compound & space group & method & result \\
\hline
BaPtIn2Ge & I4mm & r2SCAN & colour CIELAB (L*) 80; colour CIELAB (a*) -3; colour CIELAB (b*) 3; colour CIELAB (C*) 4 \\
Cs$_2$HgSb$_4$S$_8$ & P$\bar{1}$, triclinic & r2SCAN+rVV10 & electron effective mass 1.20 electron masses \\